MoRh2Zn (space group P4/mmm) / r2SCAN / superconducting gap variation over the Fermi surface (r2SCAN): 175 % / r2SCAN superconducting coherence length in the clean limit: 390 nm / intrinsic London penetration depth calculated with r²SCAN: 37 nm / twice the first moment of the Eliashberg function α²F(ω) in r2SCAN: 179 meV² / logarithmic average phonon frequency ω_log: 17.1 meV
Co2AsTe2 (space group P6_3/mmc) / r2SCAN / superconducting gap variation over the Fermi surface (r2SCAN): 113 % / r2SCAN superconducting coherence length in the clean limit: 828 nm / intrinsic London penetration depth calculated with r²SCAN: 76 nm / twice the first moment of the Eliashberg function α²F(ω) in r2SCAN: 138 meV² / r2SCAN logarithmically averaged phonon energy ħω_log: 13.4 meV
La2RhBi4 (space group P-4m2) / r2SCAN / superconducting gap variation over the Fermi surface (r2SCAN): 46 % / r2SCAN superconducting coherence length in the clean limit: 28 nm / intrinsic London penetration depth calculated with r²SCAN: 90 nm / λ_ep⟨(ħω)²⟩: 96 meV² / r2SCAN logarithmically averaged phonon energy ħω_log: 5.6 meV